DFT results

formula, space group, method, remark, result
Ta5NbC6, P-3m1, PET-OMAD-S (machine-learned potential), -, unit cell volume 131.5 Å³; number of formula units Z 1
MnAg2F6, P-3, r²SCAN+U, -, unit cell volume 117.5 Å³; number of atoms in the cell 9
Al5PdY, P4/mmm, BLYP, -, unit cell volume (7 atoms) 137.3 Å³
ZrGe2, Cmcm, r2SCAN meta-GGA, -, unit cell volume 219.1 Å³; number of atoms in the cell 12
Zn2Cd2S3Te, Pm, r2SCAN meta-GGA, -, unit cell volume (8 atoms) 196.4 Å³; volume per atom 24.55 Å³
C15H12N4O2, P-1, r²SCAN+rVV10, -, unit cell volume (Z = 2) 641.5 Å³
ordered In0.6Al0.4P, I-4m2, r2SCAN meta-GGA, -, unit cell volume (20 atoms) 470.7 Å³; volume per atom 23.53 Å³
Al3InSc2N6, P3m1, MACE-MPA-0 (machine-learned potential), -, unit cell volume (12 atoms) 152.7 Å³
Pt2Li2H5, Imma, r²SCANh, -, unit cell volume (Z = 4) 312.5 Å³
MgGeN2, P3m1, DFT-LDA, -, unit cell volume (4 atoms) 47.59 Å³
InZn3La, I4mm, GGA-PBEsol, -, unit cell volume 205.6 Å³; number of formula units Z 2
Pd4Hf8As3P, Cm, GGA-PBEsol, -, unit cell volume 574.4 Å³; number of formula units Z 2; volume per atom 17.95 Å³
Co7Mn, P4/mmm, MEAM (force field), -, unit cell volume 88.92 Å³; number of formula units Z 1; volume per atom 11.11 Å³
δ-TiH2, Fm-3m, GGA-PBE, -, unit cell volume 86.43 Å³; number of formula units Z 4
GaB4P4Sb, I-4, MS0, -, unit cell volume 283.7 Å³; number of atoms in the cell 20; volume per atom 14.18 Å³
TaCo, Pm-3m, SOGGA, not the ground state, unit cell volume 27.89 Å³; number of formula units Z 1